Calculated properties

Q: What does r2SCAN give for In5GaPAs5 (P3m1)?
A: The cell volume (12 atoms) is 325.3 Å³.

Task: estimate the SCAN result for CaSrS2 (R-3m).
Answer: cell volume (hexagonal axes) 303.0 Å³ and number of formula units Z 3

Q: What does PET-MAD-S 1.6+D3(BJ) (machine-learned potential) give for rock-salt magnesium telluride?
A: The cell volume is 205.9 Å³ and the number of formula units Z is 4.

Q: What does MACE-MPA-0 (machine-learned potential) give for Cd5HgS3Te3 (P3m1)?
A: The cell volume is 379.7 Å³ and the number of formula units Z is 1.

Q: What does r2SCAN give for Ti2HfSc2C4 (C2/m)?
A: The cell volume (18 atoms) is 234.2 Å³.

Task: estimate the AM05 result for ZnAu2Y3 (P4/mmm).
Answer: cell volume (Z = 1) 133.0 Å³

Task: estimate the r2SCAN+rVV10 result for NiPdHf (I4mm).
Answer: cell volume 91.22 Å³ and number of atoms in the cell 6

Task: estimate the HSEsol result for Zn7Cd4Mg4GeSe16 (I-4).
Answer: cell volume 1601 Å³ and number of atoms in the cell 64

Q: What does r2SCAN+rVV10 give for Mg2P2Se6 (R-3)?
A: The cell volume (hexagonal axes, 30 atoms) is 716.4 Å³.

Q: What does SevenNet-0 (machine-learned potential) give for IrLa4O7 (C2/m)?
A: The cell volume is 377.3 Å³, the number of atoms in the cell is 24 and the volume per atom is 15.72 Å³.

Q: What does r2SCAN give for Cs2Te5 (C2/m)?
A: The cell volume (Z = 2) is 611.8 Å³.

Q: What does vdW-DF2 give for Ta2Mn3O8 (I41/a)?
A: The cell volume (104 atoms) is 1345 Å³ and the volume per atom is 12.93 Å³.

Q: What does PBE give for AlGaAsSb (P3m1)?
A: The cell volume is 214.8 Å³ and the number of formula units Z is 2.

Q: What does MACE-MPA-0 (machine-learned potential) give for ReRu9 (P-6m2)?
A: The cell volume is 139.8 Å³ and the number of atoms in the cell is 10.

Task: estimate the PBE result for Al4TaTi (Amm2).
Answer: cell volume (Z = 2) 196.1 Å³

Task: estimate the HISS result for Fr2MoOBr5 (I4mm).
Answer: cell volume (Z = 2) 656.9 Å³

Q: What does r2SCAN give for In6P3SbAs2 (C2/m)?
A: The cell volume (Z = 2) is 545.3 Å³.

Task: estimate the r2SCAN result for AlLuY2N (P4/mmm).
Answer: cell volume (Z = 1) 105.2 Å³ and volume per atom 21.05 Å³

Task: estimate the r2SCAN result for In3Ni2Sc4Si (P-62m).
Answer: cell volume (Z = 3) 567.9 Å³

Q: What does PBE give for MgTiO3 (magnesium metatitanate) (P4mm)?
A: The cell volume (Z = 1) is 64.30 Å³.

Q: What does PET-OMat-S (machine-learned potential) give for Sn2InAu4Sb (I4/mmm)?
A: The cell volume is 381.7 Å³ and the number of atoms in the cell is 16.

Task: estimate the PBEsol result for In2O3 (C2/m).
Answer: cell volume 367.5 Å³, number of formula units Z 6 and volume per atom 12.25 Å³

Q: What does r2SCAN give for LiSn4Se8 (R-3m)?
A: The cell volume (hexagonal axes, 39 atoms) is 1009 Å³.

Q: What does r2SCAN give for Cu8AlSi2 (Immm)?
A: The cell volume is 269.7 Å³ and the number of atoms in the cell is 22.

Q: What does r2SCAN+rVV10 give for Zn2RuRe2P3 (I4mm)?
A: The cell volume (Z = 2) is 221.8 Å³.

Q: What does PBEsol give for CoMnVTi (P4mm)?
A: The cell volume is 48.44 Å³ and the number of formula units Z is 1.

Q: What does MACE-MPA-0 (machine-learned potential) give for InAl4As2P3 (R3m)?
A: The cell volume (hexagonal axes, 30 atoms) is 684.0 Å³.

Task: estimate the r2SCAN result for AlRe2W (Fm-3m).
Answer: cell volume (16 atoms) 235.7 Å³

Q: What does r2SCAN give for Ta2Hf3N4 (P63/mmc)?
A: The cell volume is 219.6 Å³, the number of formula units Z is 2 and the volume per atom is 12.20 Å³.

Q: What does HSE06 give for Sc2YN3 (P-3m1)?
A: The cell volume (Z = 1) is 74.16 Å³.

Q: What does MACE-MPA-0 (machine-learned potential) give for InNaLi2Cl6 (R3)?
A: The cell volume (hexagonal axes, 30 atoms) is 685.4 Å³ and the volume per atom is 22.85 Å³.

Q: What does r2SCAN give for Ta2Ti2VN5 (P-6m2)?
A: The cell volume (10 atoms) is 99.38 Å³.